Calculated properties

V<sub>2</sub>O(PO<sub>4</sub>)<sub>2</sub> (Pnma) by hybrid DFT (HSE06) => sizes of the largest moments within atomic spheres (V) 0.84 μB
BaBiCoO<sub>4</sub> (P-1) by hybrid DFT (HSE06) => sizes of the largest moments within atomic spheres (Co) 2.80 μB, sizes of the largest moments within atomic spheres (O) 0.39 μB